{"compound": "monoclinic CrPSe3S", "space_group": "C2/m", "system": "at 600 K", "method": "r²SCAN+rVV10", "frequency at 50% cumulative lattice thermal conductivity for 100 nm grains [cm⁻¹]": 41, "frequency at 90% cumulative lattice thermal conductivity for 100 nm grains [cm⁻¹]": 131}
{"compound": "monoclinic Mo4Y2O15", "space_group": "P2_1/c", "system": "at 300 K", "method": "r2SCAN meta-GGA", "frequency at 50% cumulative lattice thermal conductivity for 100 nm grains [cm⁻¹]": 42}
{"compound": "orthorhombic CuFeO5P", "space_group": "Pnma", "system": "at 600 K", "method": "r²SCAN+U", "frequency at 50% cumulative lattice thermal conductivity for 100 nm grains [cm⁻¹]": 76, "frequency at 90% cumulative lattice thermal conductivity for 100 nm grains [cm⁻¹]": 254}
{"compound": "tetragonal ScGeMoO6", "space_group": "P4_2nm", "system": "at 300 K", "method": "r²SCAN+U", "frequency at 50% cumulative lattice thermal conductivity for 100 nm grains [cm⁻¹]": 119, "frequency at 90% cumulative lattice thermal conductivity for 100 nm grains [cm⁻¹]": 282}
{"compound": "gamma-GeSe", "system": "at 600 K", "method": "r²SCAN+rVV10", "frequency at 50% cumulative lattice thermal conductivity for 100 nm grains [cm⁻¹]": 57, "frequency at 90% cumulative lattice thermal conductivity for 100 nm grains [cm⁻¹]": 107}
{"compound": "Cs2NiFe(CN)6", "space_group": "Fm-3m", "system": "at 300 K", "method": "r2SCAN meta-GGA", "frequency at 50% cumulative lattice thermal conductivity for 100 nm grains [cm⁻¹]": 100}
{"compound": "YTiO3", "space_group": "Cc", "system": "at 300 K", "method": "r²SCAN+U", "frequency at 50% cumulative lattice thermal conductivity for 100 nm grains [cm⁻¹]": 78, "frequency at 90% cumulative lattice thermal conductivity for 100 nm grains [cm⁻¹]": 191}
{"compound": "monoclinic AgPdS2O8", "space_group": "C2/m", "system": "at 300 K", "method": "r2SCAN meta-GGA", "frequency at 90% cumulative lattice thermal conductivity for 100 nm grains [cm⁻¹]": 225}